First-principles data

Q: What does r²SCAN give for VZr (Fd-3m)?
A: The critical strain at the ideal tensile strength is 32 % and the [100] ideal tensile strength is 20.7 GPa.